Crystal; Space group; Theory; Drude plasma energy ħΩ_p [eV]; Square root of the mean-square Fermi velocity [×10⁵ m/s]; Interconnect figure of merit ρλ [×10⁻¹⁶ Ω m²]; Minimum plasma frequency [eV]; Plasma frequency along the direction where it is highest [eV]; Resistivity–mean free path product along the best axis [×10⁻¹⁶ Ω m²]
orthorhombic Ba4 I3 P1; Cmmm; r²SCAN+rVV10; 2.65; 5.12; 38.0; 2.60; 2.73; 33.9
Mg4Ni5Sn6; R3m; r2SCAN; 5.92; 7.47; 10.7; 5.28; 6.21; 9.69
tetragonal Zr-Ga-Sn compound Zr4GaSn; P4/mcc; r2SCAN; 3.54; 3.64; 15.3; 3.07; 4.34; 11.7
IrCu5Ga2; Pbam; r2SCAN; 4.46; 5.56; 15.0; 3.80; 5.46; 10.7
monoclinic La-Ni-Ga compound La2Ni2Ga; C2/c; r2SCAN; 2.63; 2.78; 21.2; 2.54; 2.76; 19.1
monoclinic Sr2CdPtO6 (strontium cadmium platinum oxide); P21/c; r2SCAN; 0.99; 1.10; 59.1; 0.93; 1.10; 49.8
Sc3PdO; I4/mcm; r2SCAN; 2.94; 2.52; 16.0; 2.93; 2.95; 15.2
Y4Sn2Sb; I-42d; r2SCAN; 1.46; 1.91; 47.8; 1.42; 1.54; 42.3
monoclinic La-Ir-In compound La8IrIn2; C2/m; r2SCAN; 2.30; 2.61; 25.9; 1.82; 2.75; 19.0
monoclinic Ca-Ag-Sn compound Ca3Ag4Sn7; C2/m; r2SCAN; 3.73; 6.70; 25.3; 2.87; 4.32; 19.2
tetragonal HfRu2IrB (hafnium ruthenium iridium boride); P4/mmm; r2SCAN; 3.93; 5.58; 18.0; 3.46; 4.15; 16.5
CaCo6Ge6; Immm; r2SCAN; 2.32; 2.59; 26.5; 2.06; 2.74; 22.1
rhombohedral Mg-Rh-Zn compound Mg2RhZn3; R-3m; r2SCAN; 5.09; 6.57; 13.0; 5.04; 5.17; 12.2
hexagonal Au1 Ge1 N2 Ti4; P-6m2; r2SCAN; 3.52; 3.88; 16.8; 1.93; 4.08; 12.6
orthorhombic Pd-Pt-In compound Pd3Pt3In2; Pmmm; r2SCAN; 4.81; 4.39; 10.8; 4.56; 4.95; 10.4
orthorhombic Sc-Zn-Al compound ScZnAl2; Cmcm; r2SCAN; 4.68; 7.17; 17.0; 4.51; 4.78; 16.0